Compound, Space group, Functional, Result
Y5ScC4, C2/m, r²SCAN, formation enthalpy -0.49 eV per atom
FeNi2Rh5, I4/mmm, r2SCAN + spin-orbit coupling, spin magnetization 0.79 T